When Pt₂IBr₇ (P1) is calculated with HSE06+D3, the net moment is 0.00 μB/formula unit.
We ran r²SCAN+rVV10 on 1T-HfSe₂ (P-3m1) and found that its net moment is 0.00 μB/formula unit.
When Ba6Bi2NSe (P21/c) is calculated with r²SCAN+rVV10, the net moment is 0.9 μB/formula unit.
When Fe₂KRbF₆ (P4/mmm) is calculated with r2SCAN, the net moment is 0.00 μB/formula unit.
When Tl₃Sm₄Si₂ (Cmmm) is calculated with r2SCAN (remark: 4f moments left out), the net moment is 0.00 μB/formula unit.
When Ca3WO6 (P21/c) is calculated with HSEsol, the net moment is 0.00 μB/formula unit.
We ran HSE06 on CuGeF₆ (R-3) (remark: another spin order may be lower) and found that its net moment is 1.00 μB/formula unit.
We ran WC on NbHf₂TiO₈ (Cmmm) (remark: another spin order may be lower) and found that its net moment is 0.89 μB/formula unit.
When Cr₂Sr₂N₅ (C2/c) is calculated with r2SCAN, the net moment is 0.35 μB/formula unit.
We ran AM05 on FeCu₂Se₃ (P-6m2) (remark: not the ground state) and found that its net moment is 3.26 μB/formula unit.
When WRbF₇ (R3m) is calculated with HSE06, the net moment is 0.00 μB/formula unit.
When TaCu₂Sr₃O₉ (P-3m1) is calculated with r2SCAN, the net moment is 0.00 μB/formula unit.
When Sn₄Nb₉C₆ (R-3m) is calculated with r²SCAN+rVV10, the net moment is 0.00 μB/formula unit.
We ran vdW-DF3-opt2 on LiW2N4H3 (Pm) and found that its net moment is 0.00 μB/formula unit.
We ran r2SCAN on Na3Mg4Au3Sb2O12 (C2/m) and found that its net moment is 0.00 μB/formula unit.
When PtNi₄Pd₄ (I4/mmm) is calculated with HSE06, the net moment is 5.50 μB/formula unit.